rhombohedral ordered Hg₀.₆Zn₀.₄Se₀.₄Te₀.₆ (R3m, #160) | PBE | unit cell volume (hexagonal axes, 30 atoms) 940.7 Å³
Ga3NAs2 (Imm2) | PBEsol | cell volume 218.7 Å³ | number of atoms in the cell 12
Zn3InSi (Cmcm) | r2SCAN | volume of the conventional unit cell 2883 Å³ | number of formula units Z 32
monoclinic InMg₃N₃ (P2/m, #10) | r2SCAN | unit cell volume (14 atoms) 187.9 Å³